Simulation summary

K2FeGeO4 [I-4]; r2SCAN+U; electron effective mass mn* (density of states): 0.44 m_e; effective density of states in the conduction band at room temperature: 7.3e+18 cm⁻³; CB1–CB2 separation within the CBM spin channel: 0.91 eV; hole DOS mass mdh: 36 m_e; effective density of states at the valence band edge at room temperature: 5.4e+21 cm⁻³; separation of the two highest valence bands in the VBM spin channel: 0.00 eV
KLi6RuO6 [R-3m, no. 166]; r²SCAN; electron effective mass mn* (density of states): 25 m_e; effective density of states in the conduction band at room temperature: 3.1e+21 cm⁻³; CB1–CB2 separation within the CBM spin channel: 0.00 eV; effective mass (holes): 11 m_e; hole DOS mass mdh: 20 m_e; effective density of states at the valence band edge at room temperature: 2.3e+21 cm⁻³
Zn2HfO4 [C2/m, no. 12]; r²SCAN; electron effective mass mn* (density of states): 0.37 m_e; effective density of states in the conduction band at room temperature: 5.6e+18 cm⁻³; energy separation to the next conduction band: 1.52 eV; effective mass (holes): 1.6 m_e; hole DOS mass mdh: 1.5 m_e; effective density of states at the valence band edge at room temperature: 4.7e+19 cm⁻³
CaAlGeF [P4/nmm, no. 129]; r²SCAN; electron effective mass mn* (density of states): 0.49 m_e; effective density of states in the conduction band at room temperature: 8.7e+18 cm⁻³; energy separation to the next conduction band: 0.06 eV; effective mass (holes): 0.33 m_e; hole DOS mass mdh: 4.7 m_e; effective density of states at the valence band edge at room temperature: 2.6e+20 cm⁻³
PuTiF6 [P-1, no. 2]; r2SCAN+U; electron effective mass mn* (density of states): 5.8 m_e; effective density of states in the conduction band at room temperature: 3.5e+20 cm⁻³; CB1–CB2 separation within the CBM spin channel: 0.04 eV; energy of the opposite-spin conduction band minimum above the CBM: 1.20 eV; hole DOS mass mdh: 33 m_e; effective density of states at the valence band edge at room temperature: 4.8e+21 cm⁻³
K2As2Se3S [P1, no. 1]; r2SCAN+rVV10; electron effective mass mn* (density of states): 1.9 m_e; effective density of states in the conduction band at room temperature: 6.5e+19 cm⁻³; energy separation to the next conduction band: 0.40 eV; effective mass (holes): 2.5 m_e; hole DOS mass mdh: 6.0 m_e; effective density of states at the valence band edge at room temperature: 3.7e+20 cm⁻³
RbLiHgSe2 [I-4m2, no. 119]; r2SCAN+rVV10; electron effective mass mn* (density of states): 0.17 m_e; effective density of states in the conduction band at room temperature: 1.7e+18 cm⁻³; energy separation to the next conduction band: 2.47 eV; effective mass (holes): 0.62 m_e; hole DOS mass mdh: 1.0 m_e; effective density of states at the valence band edge at room temperature: 2.5e+19 cm⁻³
AcCdPO [P4/nmm, no. 129]; r²SCAN; electron effective mass mn* (density of states): 0.37 m_e; effective density of states in the conduction band at room temperature: 5.7e+18 cm⁻³; energy separation to the next conduction band: 0.10 eV; effective mass (holes): 0.52 m_e; hole DOS mass mdh: 1.6 m_e; effective density of states at the valence band edge at room temperature: 5e+19 cm⁻³
KCo2ScF8 [C2/m, no. 12]; r2SCAN+U; electron effective mass mn* (density of states): 34 m_e; effective density of states in the conduction band at room temperature: 4.9e+21 cm⁻³; CB1–CB2 separation within the CBM spin channel: 0.15 eV; effective mass (holes): 39 m_e; hole DOS mass mdh: 24 m_e; effective density of states at the valence band edge at room temperature: 2.9e+21 cm⁻³
K6HBr5 [C2/m]; r2SCAN+rVV10; electron effective mass mn* (density of states): 1.0 m_e; effective density of states in the conduction band at room temperature: 2.7e+19 cm⁻³; energy separation to the next conduction band: 0.90 eV; effective mass (holes): 32 m_e; hole DOS mass mdh: 21 m_e; effective density of states at the valence band edge at room temperature: 2.4e+21 cm⁻³
SrNiF4 [I4/mcm]; r2SCAN+U; electron effective mass mn* (density of states): 2.4 m_e; effective density of states in the conduction band at room temperature: 9.5e+19 cm⁻³; CB1–CB2 separation within the CBM spin channel: 0.13 eV; energy of the opposite-spin conduction band minimum above the CBM: 1.76 eV; effective mass (holes): 4.3 m_e; hole DOS mass mdh: 6.4 m_e
C36H44 [P-1, no. 2]; r2SCAN+rVV10; electron effective mass mn* (density of states): 6.9 m_e; effective density of states in the conduction band at room temperature: 4.6e+20 cm⁻³; energy separation to the next conduction band: 0.33 eV; effective mass (holes): 1.3 m_e; hole DOS mass mdh: 2.9 m_e; effective density of states at the valence band edge at room temperature: 1.2e+20 cm⁻³
LiBa2B5O10 [P21/m, no. 11]; r²SCAN; electron effective mass mn* (density of states): 0.82 m_e; effective density of states in the conduction band at room temperature: 1.9e+19 cm⁻³; energy separation to the next conduction band: 0.07 eV; effective mass (holes): 5.0 m_e; hole DOS mass mdh: 6.7 m_e; effective density of states at the valence band edge at room temperature: 4.3e+20 cm⁻³
Sr2Al2O5 [Ima2, no. 46]; r²SCAN; electron effective mass mn* (density of states): 0.50 m_e; effective density of states in the conduction band at room temperature: 8.8e+18 cm⁻³; energy separation to the next conduction band: 2.30 eV; effective mass (holes): 1.5 m_e; hole DOS mass mdh: 3.3 m_e; effective density of states at the valence band edge at room temperature: 1.5e+20 cm⁻³
Cs2RbAsCl6 [Fm-3m, no. 225]; r2SCAN+rVV10; electron effective mass mn* (density of states): 1.8 m_e; effective density of states in the conduction band at room temperature: 6.1e+19 cm⁻³; energy separation to the next conduction band: 0.34 eV; effective mass (holes): 1.5 m_e; hole DOS mass mdh: 3.5 m_e; effective density of states at the valence band edge at room temperature: 1.6e+20 cm⁻³
KSrTiF6 [Imma, no. 74]; r2SCAN+U; electron effective mass mn* (density of states): 12 m_e; effective density of states in the conduction band at room temperature: 9.9e+20 cm⁻³; CB1–CB2 separation within the CBM spin channel: 0.09 eV; energy of the opposite-spin conduction band minimum above the CBM: 0.61 eV; hole DOS mass mdh: 23 m_e; effective density of states at the valence band edge at room temperature: 2.7e+21 cm⁻³
WTe3O12 [P-1]; r²SCAN; electron effective mass mn* (density of states): 0.90 m_e; effective density of states in the conduction band at room temperature: 2.2e+19 cm⁻³; energy separation to the next conduction band: 0.72 eV; effective mass (holes): 4.1 m_e; hole DOS mass mdh: 9.3 m_e; effective density of states at the valence band edge at room temperature: 7.1e+20 cm⁻³
ZnMnSnO4 [Imma]; r2SCAN+U; electron effective mass mn* (density of states): 0.27 m_e; effective density of states in the conduction band at room temperature: 3.5e+18 cm⁻³; CB1–CB2 separation within the CBM spin channel: 2.60 eV; effective mass (holes): 2.4 m_e; hole DOS mass mdh: 6.0 m_e; effective density of states at the valence band edge at room temperature: 3.7e+20 cm⁻³
Na6NiCl8 [Fm-3m, no. 225]; r2SCAN+U; electron effective mass mn* (density of states): 7.3 m_e; effective density of states in the conduction band at room temperature: 5e+20 cm⁻³; CB1–CB2 separation within the CBM spin channel: 0.00 eV; effective mass (holes): 4.6 m_e; hole DOS mass mdh: 4.8 m_e; effective density of states at the valence band edge at room temperature: 2.6e+20 cm⁻³
DyHoCF2 [P3m1, no. 156]; r²SCAN; electron effective mass mn* (density of states): 1.4 m_e; effective density of states in the conduction band at room temperature: 3.9e+19 cm⁻³; energy separation to the next conduction band: 3.05 eV; effective mass (holes): 2.3 m_e; hole DOS mass mdh: 8.0 m_e; effective density of states at the valence band edge at room temperature: 5.7e+20 cm⁻³
AcHICl [R3m, no. 160]; r2SCAN+rVV10; electron effective mass mn* (density of states): 0.73 m_e; effective density of states in the conduction band at room temperature: 1.6e+19 cm⁻³; energy separation to the next conduction band: 0.40 eV; effective mass (holes): 2.2 m_e; hole DOS mass mdh: 8.5 m_e; effective density of states at the valence band edge at room temperature: 6.2e+20 cm⁻³
RbCdPuS3 [P21/m, no. 11]; r2SCAN+rVV10; electron effective mass mn* (density of states): 8.9 m_e; effective density of states in the conduction band at room temperature: 6.7e+20 cm⁻³; CB1–CB2 separation within the CBM spin channel: 0.00 eV; energy of the opposite-spin conduction band minimum above the CBM: 0.53 eV; effective mass (holes): 1.2 m_e; hole DOS mass mdh: 1.9 m_e
CdZnTe2 [P-4m2, no. 115]; r2SCAN+rVV10; electron effective mass mn* (density of states): 0.11 m_e; effective density of states in the conduction band at room temperature: 8.7e+17 cm⁻³; energy separation to the next conduction band: 1.28 eV; effective mass (holes): 0.49 m_e; hole DOS mass mdh: 1.0 m_e; effective density of states at the valence band edge at room temperature: 2.7e+19 cm⁻³
CsRbNa2Cl4 [P2/m]; r2SCAN+rVV10; electron effective mass mn* (density of states): 0.43 m_e; effective density of states in the conduction band at room temperature: 7.1e+18 cm⁻³; energy separation to the next conduction band: 0.65 eV; effective mass (holes): 3.0 m_e; hole DOS mass mdh: 4.9 m_e; effective density of states at the valence band edge at room temperature: 2.7e+20 cm⁻³
Pb2CuUS5 [Cmc21, no. 36]; r²SCAN; electron effective mass mn* (density of states): 9.1 m_e; effective density of states in the conduction band at room temperature: 6.9e+20 cm⁻³; CB1–CB2 separation within the CBM spin channel: 0.00 eV; effective mass (holes): 1.4 m_e; hole DOS mass mdh: 1.9 m_e; effective density of states at the valence band edge at room temperature: 6.6e+19 cm⁻³
SnV2(PO4)3 [C2]; r2SCAN+U; electron effective mass mn* (density of states): 7.7 m_e; effective density of states in the conduction band at room temperature: 5.4e+20 cm⁻³; CB1–CB2 separation within the CBM spin channel: 0.00 eV; energy of the opposite-spin conduction band minimum above the CBM: 0.90 eV; effective mass (holes): 45 m_e; hole DOS mass mdh: 10 m_e
RbAgZnTe2 [Cmme]; r2SCAN+rVV10; electron effective mass mn* (density of states): 1.5 m_e; effective density of states in the conduction band at room temperature: 4.7e+19 cm⁻³; energy separation to the next conduction band: 0.69 eV; effective mass (holes): 0.73 m_e; hole DOS mass mdh: 1.3 m_e; effective density of states at the valence band edge at room temperature: 3.8e+19 cm⁻³
KGdGe2O6 [C2/c]; r²SCAN; electron effective mass mn* (density of states): 0.48 m_e; effective density of states in the conduction band at room temperature: 8.4e+18 cm⁻³; CB1–CB2 separation within the CBM spin channel: 1.00 eV; effective mass (holes): 5.1 m_e; hole DOS mass mdh: 4.7 m_e; effective density of states at the valence band edge at room temperature: 2.5e+20 cm⁻³
Co2(TeO3)F2 [Pnma]; r2SCAN+U; electron effective mass mn* (density of states): 3.5 m_e; effective density of states in the conduction band at room temperature: 1.7e+20 cm⁻³; CB1–CB2 separation within the CBM spin channel: 0.00 eV; effective mass (holes): 6.8 m_e; hole DOS mass mdh: 6.0 m_e; effective density of states at the valence band edge at room temperature: 3.7e+20 cm⁻³
BaZnO2 [Pna21]; r²SCAN; electron effective mass mn* (density of states): 0.38 m_e; effective density of states in the conduction band at room temperature: 5.9e+18 cm⁻³; energy separation to the next conduction band: 1.40 eV; effective mass (holes): 6.1 m_e; hole DOS mass mdh: 12 m_e; effective density of states at the valence band edge at room temperature: 1e+21 cm⁻³
Cs2ZnO2 [P21/c, no. 14]; r²SCAN; electron effective mass mn* (density of states): 0.41 m_e; effective density of states in the conduction band at room temperature: 6.6e+18 cm⁻³; energy separation to the next conduction band: 0.67 eV; effective mass (holes): 15 m_e; hole DOS mass mdh: 9.8 m_e; effective density of states at the valence band edge at room temperature: 7.7e+20 cm⁻³
SrSc2S4 [Pnma, no. 62]; r²SCAN; electron effective mass mn* (density of states): 0.78 m_e; effective density of states in the conduction band at room temperature: 1.7e+19 cm⁻³; energy separation to the next conduction band: 0.18 eV; effective mass (holes): 0.81 m_e; hole DOS mass mdh: 1.2 m_e; effective density of states at the valence band edge at room temperature: 3.5e+19 cm⁻³